First-principles data

| Compound | Space group | Functional | Result |
|---|---|---|---|
| Dy2CuGe4O12 | P-1 | DFT-r2SCAN | net magnetic moment excluding 4f moments 1 μB per formula unit; non-4f contribution to the magnetisation 0.047 T |
| NdCo4B4 | P42/n | DFT-r2SCAN | net magnetic moment excluding 4f moments 0.00 μB per formula unit |